Simulation summary

DFT-r2SCAN predicts that Li2SiO3 in Cmc2_1 (remark: signs depend on the cell's orientation) has an ions' part of the Pockels coefficient (r33) of 1.75 pm/V, an ions' part of the Pockels coefficient (r42) of -0.43 pm/V, an ions' part of the Pockels coefficient (r23) of -0.15 pm/V, an ions' part of the Pockels coefficient (r51) of -0.27 pm/V and an ions' part of the Pockels coefficient (r13) of -0.08 pm/V.
r2SCAN and r2SCAN+rVV10 gives GaBiS3 in Ama2 (remark: signs depend on the cell's orientation) an ions' part of the Pockels coefficient (r23) of -1.84 pm/V, an ions' part of the Pockels coefficient (r42) of -1.15 pm/V, an ions' part of the Pockels coefficient (r51) of 2.41 pm/V, an ions' part of the Pockels coefficient (r33) of -1.19 pm/V and an ions' part of the Pockels coefficient (r13) of 0.62 pm/V.
r2SCAN and r2SCAN+rVV10 predicts that SeS2 in P1 (remark: signs depend on the cell's orientation) has an ions' part of the Pockels coefficient (r62) of 2.43 pm/V, an ions' part of the Pockels coefficient (r21) of 0.91 pm/V, an ions' part of the Pockels coefficient (r22) of 1.29 pm/V, an ions' part of the Pockels coefficient (r52) of -0.62 pm/V, an ions' part of the Pockels coefficient (r63) of -0.08 pm/V and an ions' part of the Pockels coefficient (r41) of -0.11 pm/V.
r2SCAN and r2SCAN+rVV10 predicts that MoWSeS3 in P3m1 (remark: signs depend on the cell's orientation) has an ions' part of the Pockels coefficient (r33) of -0.01 pm/V, an ions' part of the Pockels coefficient (r22) of 0.00 pm/V, an ions' part of the Pockels coefficient (r51) of 0.00 pm/V and an ions' part of the Pockels coefficient (r13) of 0.00 pm/V.
r2SCAN and r2SCAN+rVV10 predicts that Ba4SbAsO in I4mm (remark: signs depend on the cell's orientation) has an ions' part of the Pockels coefficient (r33) of -2.84 pm/V, an ions' part of the Pockels coefficient (r51) of 3.22 pm/V and an ions' part of the Pockels coefficient (r13) of 1.97 pm/V.
DFT-r2SCAN predicts that rhombohedral NbKO3 in R3m (remark: signs depend on the cell's orientation) has an ions' part of the Pockels coefficient (r33) of -27.1 pm/V, an ions' part of the Pockels coefficient (r51) of -25.0 pm/V, an ions' part of the Pockels coefficient (r13) of -14.8 pm/V and an ions' part of the Pockels coefficient (r22) of 10.3 pm/V.
DFT-r2SCAN predicts that Cu2B2Se3S in C2 (remark: signs depend on the cell's orientation) has an ions' part of the Pockels coefficient (r63) of -0.18 pm/V, an ions' part of the Pockels coefficient (r12) of 0.16 pm/V, an ions' part of the Pockels coefficient (r61) of 0.10 pm/V, an ions' part of the Pockels coefficient (r52) of 0.02 pm/V, an ions' part of the Pockels coefficient (r32) of 0.17 pm/V and an ions' part of the Pockels coefficient (r43) of 0.20 pm/V.
DFT-r2SCAN gives Ba3ZnB5O14P in Pmn2_1 (remark: signs depend on the cell's orientation) an ions' part of the Pockels coefficient (r51) of -1.01 pm/V, an ions' part of the Pockels coefficient (r13) of -0.15 pm/V, an ions' part of the Pockels coefficient (r42) of 0.34 pm/V, an ions' part of the Pockels coefficient (r33) of -0.01 pm/V and an ions' part of the Pockels coefficient (r23) of -0.08 pm/V.
r2SCAN and r2SCAN+rVV10 gives MoO2F2 in Pmc2_1 (remark: signs depend on the cell's orientation) an ions' part of the Pockels coefficient (r33) of 10.7 pm/V, an ions' part of the Pockels coefficient (r13) of 1.12 pm/V, an ions' part of the Pockels coefficient (r23) of -0.63 pm/V, an ions' part of the Pockels coefficient (r51) of 0.17 pm/V and an ions' part of the Pockels coefficient (r42) of 0.11 pm/V.
DFT-r2SCAN predicts that In2Zn2O5 in R3m (remark: signs depend on the cell's orientation) has an ions' part of the Pockels coefficient (r33) of 1.22 pm/V, an ions' part of the Pockels coefficient (r22) of -0.25 pm/V, an ions' part of the Pockels coefficient (r13) of 0.48 pm/V and an ions' part of the Pockels coefficient (r51) of -0.02 pm/V.
DFT-r2SCAN predicts that kesterite-type ZnCu2GeS4 (remark: signs depend on the cell's orientation) has an ions' part of the Pockels coefficient (r41) of 0.72 pm/V, an ions' part of the Pockels coefficient (r63) of 0.58 pm/V, an ions' part of the Pockels coefficient (r51) of 0.27 pm/V and an ions' part of the Pockels coefficient (r13) of -0.08 pm/V.
DFT-r2SCAN predicts that benitoite-type BaSi4O9 (remark: signs depend on the cell's orientation) has an ions' part of the Pockels coefficient (r22) of -0.93 pm/V.